* HfSSe in P3m1, No. 156: PET-OMAD-S+D3(BJ) (machine-learned potential) volume of the conventional unit cell 64.19 Å³, number of formula units Z 1
* TiNiSi4 in R-3m: DFT-PBEsol unit cell volume (hexagonal axes) 260.0 Å³, number of atoms in the cell 18, volume per atom 14.44 Å³
* Ti3TaC3Cl2 in P3m1: r2SCAN+rVV10 volume of the conventional unit cell 118.9 Å³, number of formula units Z 1
* PbGe₅Si₂ in P3m1, No. 156: DFT-PBEsol cell volume V (8 atoms) 191.2 Å³
* LiGaS2 in I-42d: DFT (LDA) unit cell volume (Z = 4) 309.1 Å³
* Hf3SiO8 in Immm: DFT-r2SCAN volume of the unit cell 268.6 Å³, number of atoms in the cell 24, volume per atom 11.19 Å³
* Hf₄ZrC₄N in Imm2, No. 44: rev-vdW-DF2 cell volume 247.4 Å³, number of formula units Z 2
* NbCu₇ in Fm3̄m, No. 225: DFT-PBEsol unit cell volume 399.3 Å³, number of atoms in the cell 32, volume per atom 12.48 Å³
* Pd4TeSeS6 in P1: DFT-PBEsol unit-cell volume 237.1 Å³, number of formula units Z 1
* BeAg2GeTe4 in Ama2: PET-MAD-S 1.6 (machine-learned potential) unit cell volume (Z = 4) 931.8 Å³, volume per atom 29.12 Å³
* Sr₃Mg₂As₂Se₂ in R3̄m, No. 166: r2SCAN+rVV10 unit cell volume (hexagonal axes, Z = 3) 736.3 Å³
* NiGa₂ZrN₄ in P3m1, No. 156: DFT-r2SCAN volume of the unit cell (Z = 4) 357.4 Å³, volume per atom 11.17 Å³
* In₃Al₂Sb₅ in R3m, No. 160: DFT-PBEsol unit cell volume (hexagonal axes) 970.2 Å³, number of atoms in the cell 30
* Hf₄CNCl₄ in P2/m, No. 10: r2SCAN+rVV10 unit cell volume (Z = 1) 174.7 Å³
* NbPd₂Zn₃ in P4mm, No. 99: MACE-MPA-0 (machine-learned potential) unit-cell volume (Z = 1) 91.11 Å³, volume per atom 15.18 Å³
* ScSbS₃ in R3c, No. 161: r2SCAN+rVV10 unit cell volume (hexagonal axes, 30 atoms) 711.0 Å³